DFT results

When Ca₃V₂Si₃O₁₂ (space group P1̄) is calculated with r2SCAN+U, the electron mass (at 6° from [110]) is 8.1 m_e, the electron mass (at 7° from [011]) is 18 m_e and the electron mass (at 4° from [101]) is 38 m_e.
We ran r2SCAN+rVV10 on C₈H₇KO₂S (space group P2₁/c) and found that its electron mass (at 16° from a) is 14 m_e, its electron mass (along b) is 19 m_e and its electron mass (at 16° from the normal to the ab plane) is 30 m_e.
When AuGaSe2 (space group Cc) is calculated with r2SCAN+rVV10, the electron mass (at 8° from the normal to the bc plane) is 0.22 m_e, the electron mass (at 8° from c) is 0.33 m_e and the electron mass (along b) is 0.34 m_e.
When Ba₂Cu₂HfSe₅ (space group C2/m) is calculated with r2SCAN+rVV10, the electron mass (along b) is 0.23 m_e, the electron mass (at 13° from [10−1]) is 0.49 m_e and the electron mass (at 11° from [101]) is 2.9 m_e.
We ran r2SCAN+U on Cs4UBr7 (space group C2/m) and found that its electron mass (along b) is 0.80 m_e, its electron mass (along a) is 4.9 m_e and its electron mass (normal to the ab plane) is 34 m_e.
We ran r2SCAN+rVV10 on KCaBeCl5 (space group C2/c) and found that its electron mass (along b) is 0.60 m_e, its electron mass (normal to the ab plane) is 0.65 m_e and its electron mass (along a) is 0.76 m_e.
When HgInUCl6 (space group P-31c) is calculated with r2SCAN+rVV10, the electron mass (in the ab plane) is 19 m_e and the electron mass (along c) is 41 m_e.
We ran DFT (r2SCAN) on CdZnSeS (space group P3m1) and found that its electron mass (in the ab plane) is 0.16 m_e and its electron mass (along c) is 0.15 m_e.
When Cd(NH₃)₂S (space group C2/c) is calculated with r2SCAN+rVV10, the electron mass (along b) is 0.29 m_e, the electron mass (at 2° from the normal to the bc plane) is 0.34 m_e and the electron mass (at 2° from c) is 0.36 m_e.
We ran r2SCAN+rVV10 on C₁₁H₁₁NO₆ (space group P1̄) and found that its electron mass (at 2° from a) is 8.0 m_e.
When YTaON₂ (space group P1) is calculated with DFT (r2SCAN), the electron mass (at 16° from [1−11]) is 0.50 m_e, the electron mass (at 16° from [011]) is 0.58 m_e and the electron mass (at 24° from the normal to the bc plane) is 0.89 m_e.
We ran r2SCAN+U+rVV10 on Tl₂MnFeCl₆ (space group C2/m) and found that its electron mass (at 14° from the normal to the ab plane) is 0.98 m_e, its electron mass (along b) is 1.0 m_e and its electron mass (at 14° from a) is 1.1 m_e.